Calculated properties

- Al(111)/CaWO4(101): r²SCAN+rVV10 shortest film–substrate distance 1.91 Å, interface dipole barrier 1.73 eV
- Fd-3m C(111) on Fm-3m Mg2Si(111): r²SCAN+rVV10 shortest film–substrate distance 2.03 Å
- P6322 SrTa4O11(11-20) on P63/mmc MoTe2(0001): r²SCAN+rVV10 shortest film–substrate distance 2.96 Å
- Ca2Ga2O5(110)/Si(100): r²SCAN+rVV10 shortest film–substrate distance 1.58 Å, interface dipole barrier -2.09 eV
- trigonal GeO2(10-10)/LaBO3(011): r²SCAN+rVV10 shortest film–substrate distance 1.76 Å, interface dipole barrier 1.94 eV
- NiGe(001)/NiSi3P4(100): r²SCAN+rVV10 shortest film–substrate distance 2.20 Å, interface dipole barrier -0.72 eV
- MoSi2(101)/BaZnO2(10-10): r²SCAN+rVV10 shortest film–substrate distance 1.65 Å, interface dipole barrier 2.03 eV
- ScSb(100)/ZnAs(001): r²SCAN+rVV10 shortest film–substrate distance 2.63 Å, interface dipole barrier -0.14 eV
- Fm-3m NiSi2(111) on R-3m B(10-11): r²SCAN+rVV10 shortest film–substrate distance 1.96 Å
- Pd3Sn(100)/Na3PaF8(001): r²SCAN+rVV10 shortest film–substrate distance 2.89 Å, interface dipole barrier 1.94 eV
- YB12(111)/NiAl(111): r²SCAN+rVV10 shortest film–substrate distance 1.90 Å
- P4/mmm NbIr(101) on I4/mmm Bi2O2Te(112): r²SCAN+rVV10 shortest film–substrate distance 1.92 Å
- NiB(010)/ScPdSb(100): r²SCAN+rVV10 shortest film–substrate distance 2.10 Å, interface dipole barrier 1.26 eV
- I-43m Pd16S7(110) on F-43m BP(110): r²SCAN+rVV10 shortest film–substrate distance 1.97 Å, interface dipole barrier -0.62 eV
- CuSe2(010)/Cu2ZnGeS4(001): r²SCAN+rVV10 shortest film–substrate distance 2.36 Å, interface dipole barrier 0.282 eV
- Cu6Sn5(100)/SrCl2(110): r²SCAN+rVV10 shortest film–substrate distance 2.38 Å, interface dipole barrier 1.07 eV
- TiSi2(010) (Cmcm)/Zn2SnO4(100) [spinel (110)]: r²SCAN+rVV10 shortest film–substrate distance 1.85 Å, interface dipole barrier -0.34 eV
- YPt3(110)/SiGe(110): r²SCAN+rVV10 shortest film–substrate distance 2.24 Å, interface dipole barrier 0.27 eV
- Pm-3m HoHg(110) on R-3m Bi2Se3(0001): r²SCAN+rVV10 shortest film–substrate distance 2.72 Å, interface dipole barrier -0.941 eV
- WSi2(101)/LiTaO3(11-20): r²SCAN+rVV10 shortest film–substrate distance 1.68 Å, interface dipole barrier 1.09 eV
- P4/mmm NbIr(101) on P41212 SiO2(101): r²SCAN+rVV10 shortest film–substrate distance 2.05 Å, interface dipole barrier -2.20 eV
- HoHg(110)/CsAgO(110): r²SCAN+rVV10 shortest film–substrate distance 2.01 Å, interface dipole barrier 2.44 eV
- TaN(10-11) (P-62m)/tetragonal ZrO2(100): r²SCAN+rVV10 shortest film–substrate distance 2.03 Å, interface dipole barrier 1.33 eV
- RuO2(110)/Sr3Ti2O7(001): r²SCAN+rVV10 shortest film–substrate distance 1.85 Å, interface dipole barrier 2.09 eV
- BaNb4O6(001)/LaSF(001): r²SCAN+rVV10 shortest film–substrate distance 2.61 Å, interface dipole barrier -1.63 eV
- Rh(111)/K2O(111): r²SCAN+rVV10 shortest film–substrate distance 3.12 Å, interface dipole barrier 3.19 eV
- I41md NbP(001) on Fm-3m Pd(111): r²SCAN+rVV10 shortest film–substrate distance 2.55 Å
- P63/mmc C(0001) on F-43m BeSe(110): r²SCAN+rVV10 shortest film–substrate distance 3.47 Å, interface dipole barrier -0.197 eV
- Pd(111)/BeSiN2(100): r²SCAN+rVV10 shortest film–substrate distance 2.06 Å, interface dipole barrier 0.18 eV
- Ba2Nb5O9(001)/hexagonal Si3N4(10-10): r²SCAN+rVV10 shortest film–substrate distance 1.68 Å, interface dipole barrier -2.11 eV
- CaMg2Sb2(0001)/trigonal SiO2(10-11), lattice match 3: r²SCAN+rVV10 shortest film–substrate distance 1.84 Å
- ScPt3(100)/In2Si2O7(110): r²SCAN+rVV10 shortest film–substrate distance 2.06 Å, interface dipole barrier 0.14 eV